First-principles data

Calculations on calcium rhodium iridium arsenide (Ca<sub>2</sub>Rh<sub>3</sub>IrAs<sub>4</sub>) (P-4m2, tetragonal) with r²SCAN yield an electrons per atom (filled shells, As 4p) of 3.7 and a band centre from the Fermi level (filled shells, As 4p) of -4.54 eV.

Calculations on barium bismuth phosphide (Ba<sub>6</sub>BiP<sub>3</sub>) (P2<sub>1</sub>/m, monoclinic) with r²SCAN+rVV10 and r²SCAN yield a strongest infrared line of 184 cm-1, a strongest infrared line's intensity of 745 km/mol, a total infrared intensity of 4158 km/mol and a highest polar longitudinal frequency of 245 cm-1.

Calculations on Ni<sub>4</sub>Pd<sub>5</sub> intermetallic (I4/mmm, tetragonal) with r²SCAN yield a site moments (Ni) of 1.03 μB.

With GGA-PBEsol, we obtain for Nb2AsP (R3m) (remark: doubtful) a Drude plasma energy (along c) of 6.218 eV and a resistivity times mean free path, ρλ (along c) of 6.312 10⁻¹⁶ Ω m².

With rVV10, we obtain for a 2D sheet of Bi<sub>2</sub>SSeI<sub>2</sub> (Pm, monoclinic) (1L) a cleavage energy of 0.27 J/m2.

Calculations on Ru2CuAl6 (C2/m) (-1.2% uniaxial strain along [100]) with AM05 yield a calculated band gap of 0.00 eV.

Calculations on half-Heusler DyNiSb with r²SCAN yield a strongest Raman line of 174 cm-1, a strongest Raman line percent of area of 73, a strongest Raman line efficiency of 8200 ×10⁻⁹ per cm per sr, a total Raman efficiency of 11000 ×10⁻⁹ per cm per sr and a mean electronic permittivity of 16.80.

Calculations on Sr<sub>2</sub>MgO<sub>2</sub>I<sub>2</sub> (C2/m, monoclinic) (+2% (001) biaxial strain, out-of-plane dimension fixed) with GGA-PBEsol yield an energy relative to the unstrained cell of 6.247 meV/atom and a mean in-plane stress, positive in tension of 2.027 GPa.

Calculations on magnesium rhodium telluride (Mg<sub>2</sub>RhTe) (Cmcm, orthorhombic) with r²SCAN yield an elastic constant (C44) of 34.7 GPa, an elastic constant (C55) of 31.1 GPa and an elastic constant (C66) of 42.5 GPa.

Calculations on SrAu2O2 (I41/amd) with r²SCAN (remark: without LO-TO splitting) yield a top optical phonon of 551 cm-1.

With HSE, we obtain for CuGeSiP<sub>3</sub> (Cm, monoclinic) a calculated band gap of 0.38 eV.

Calculations on Ca<sub>3</sub>In<sub>11</sub> intermetallic (Immm, orthorhombic) with r²SCAN yield an absorption of a small sphere in water (400 to 700 nm) of 10 μm²/μm³ and an absorption of a small sphere in water (700 to 1350 nm) of 3.6 μm²/μm³.

With r²SCAN, we obtain for Ca<sub>2</sub>Rh<sub>4</sub>GaSn<sub>3</sub> intermetallic (P-4m2, tetragonal) a shear modulus of 24.4 GPa, a Young's modulus of 68.0 GPa, a Poisson ratio of 0.39, a density of 7.42 g/cm³, a hydrostatic bulk modulus of 106 GPa and a universal anisotropy index of 0.45.

Calculations on sodium thallium vanadium chloride (Na<sub>3</sub>Tl<sub>3</sub>VCl<sub>8</sub>) (R-3m, rhombohedral) with r²SCAN + SOC yield a spin magnetisation of 0.09 T.

Calculations on yttrium manganese tin sulfide (Y<sub>6</sub>MnSn<sub>2</sub>S<sub>14</sub>) (P3, trigonal) (T = 300 K) with r²SCAN yield a cubic forces at classical thermal displacements percent of harmonic of 18, a four phonon percent of heat carrying phonons scattering of 8 and a tunnelling percent of conductivity of 21.

With r²SCAN, we obtain for Mg<sub>2</sub>Pd<sub>8</sub>Ag intermetallic (C2/m, monoclinic) a plasma frequency of 3.80 eV, a rms Fermi velocity of 3.61 ×10⁵ m/s, a resistivity times mean free path of 15.2 ×10⁻¹⁶ Ω m², a lowest plasma frequency of 3.58 eV, a highest plasma frequency of 3.92 eV and a resistivity times mean free path along best axis of 13.7 ×10⁻¹⁶ Ω m².

Calculations on Sr<sub>3</sub>CaMg<sub>4</sub> intermetallic (P4/mmm, tetragonal) with r²SCAN yield a bulk modulus of 22 GPa.

With r²SCAN, we obtain for Pd<sub>5</sub>AuAl intermetallic (P4/mmm, tetragonal) a states at the Fermi level of 0.45 per eV per atom.

With r²SCAN+rVV10, we obtain for yttrium scandium antimonide (Y<sub>3</sub>ScSb<sub>4</sub>) (P2/c, monoclinic) a plasma frequency of 2.20 eV, a rms Fermi velocity of 6.63 ×10⁵ m/s, a resistivity times mean free path of 69.7 ×10⁻¹⁶ Ω m², a lowest plasma frequency of 2.14 eV, a highest plasma frequency of 2.31 eV and a resistivity times mean free path along best axis of 63.6 ×10⁻¹⁶ Ω m².

Calculations on the Cu<sub>2</sub>CdSiTeS<sub>3</sub> (010) surface (Cm, monoclinic) with r²SCAN yield a surface energy of 0.48 J/m2.

Calculations on KBa4Bi3O (I4/mcm) with HSE yield a calculated least direct gap of 1.43 eV.

Calculations on Ba on K's site in alpha-KHF2 (I4/mcm) (in the growth that favours it most) with r²SCAN with HSE06 band edges (remark: further charges may be stable) yield a formation energy with Fermi level at valence band top (charge +1) of -4.17 eV.

With r²SCAN, we obtain for Rh<sub>3</sub>Ir intermetallic (Cmmm, orthorhombic) a nearest neighbours (Ir–Ir) of 2.69 Å and a nearest neighbours (Rh–Rh) of 2.69 Å.

With r²SCAN+rVV10, we obtain for GeSb<sub>2</sub>Te<sub>4</sub>(0001) on top of BaSiO<sub>3</sub>(001) a work of separation of 0.27 J/m², a shortest distance across of 3.02 Å and an interface dipole of 0.52 eV.